Computed values

crystal  symmetry  case  functional  remark  result
V$_8$Pt  #139  -  r2SCAN  -  ratio of absorption cross-section to particle volume for a small sphere suspended in water at wavelengths of 400 to 700 nm 10 μm²/μm³; ratio of absorption cross-section to particle volume for a small sphere suspended in water at wavelengths of 700 to 1350 nm 3.8 μm²/μm³
AgCu2O4  Imma  -  r2SCAN  doubtful: two programs disagree under PBEsol  unit-cell edge length a 5.985 Å
Rb$_2$PuHfTe$_4$  #10  -  r2SCAN+rVV10  -  Pu 6d partial density of states at the Fermi level per eV per Pu atom 0.29; Pu 5f partial density of states at the Fermi level per eV per Pu atom 2.28; Hf 5d partial density of states at the Fermi level per eV per Hf atom 0.86; Te 5s partial density of states at the Fermi level per eV per Te atom 0.003; Te 5p partial density of states at the Fermi level per eV per Te atom 0.070
Ba3Nb2O8  R-3  no spin  r2SCAN  -  calculated minimum direct band gap 5.45 eV